Simulation summary

formula  space group  method  conventional cell volume (Z = 2) [Å³]
Ca4Al6O12S  I-43m  r2SCAN  734.6